We ran r²SCAN+rVV10 on the AlP (110)/cubic LaAlO3 (110) interface and found that its work of separation is 2.09 J/m², its shortest distance across is 1.82 Å and its interface dipole is 2.00 eV.

We ran r2SCAN meta-GGA on the (101) surface of CCoY (space group #131) (outermost layer a half layer of Co, subsurface Y) and found that its work function is 3.0 eV.

We ran r²SCAN+rVV10 on Br3InRb (space group #147) and found that its mean Bader basin volume (Rb) is 28.7 Å³, its mean Bader basin volume (In) is 21.3 Å³ and its mean Bader basin volume (Br) is 41.0 Å³.

We ran HSE06+SOC on electrons in CaGa2O6Sn (space group #148) and found that its highest power factor over relaxation time (300 K) is 2.5 ×10¹⁰ W/(m K² s), its highest power factor over relaxation time (600 K) is 7.1 ×10¹⁰ W/(m K² s) and its highest power factor over relaxation time (900 K) is 13 ×10¹⁰ W/(m K² s).

When N2ScTi2 (space group #71) is calculated with PBEsol+DMFT at 600 K with a fixed double counting, paramagnetic, the paramagnet's gap by DMFT is 0.0 eV, the mass enhancement by DMFT is 1.15, the electronic heat capacity coefficient γ by DMFT, per formula unit is 7.5 mJ/(mol K²), the largest instantaneous local moment along one axis by DMFT is 1.51 μB and the paramagnet's largest lasting local moment along one axis by DMFT is 0.11 μB.

When Ba2CuGe3 (space group #69) is calculated with r2SCAN meta-GGA, the electrons per atom (filled shells, Ba 5p) is 6.0, the band centre from the Fermi level (filled shells, Ba 5p) is -13.71 eV, the electrons per atom (filled shells, Cu 3d) is 9.8, the band centre from the Fermi level (filled shells, Cu 3d) is -3.06 eV, the electrons per atom (filled shells, Ge 4s) is 1.5 and the band centre from the Fermi level (filled shells, Ge 4s) is -8.44 eV.

We ran r²SCAN+SOC on electrons in cesium hexafluoroplatinate(IV) (Cs2PtF6) (space group #164) (remark: The electrons are so heavy that they may hop rather than move in bands, which the calculation assumes) and found that its Seebeck coefficient at 900 K (doping 1e+18 per cm³) is -833 μV/K, its Seebeck coefficient at 900 K (doping 1e+19 per cm³) is -634 μV/K, its Seebeck coefficient at 900 K (doping 1e+20 per cm³) is -436 μV/K and its Seebeck coefficient at 900 K (doping 1e+21 per cm³) is -235 μV/K.

When a substitutional Si impurity at the Zn site (Si(Zn)) in stannite CZGS (space group #121) (1-in-4 replacement) is calculated with r2SCAN meta-GGA, the calculated gap between filled and empty levels is 0.000 eV.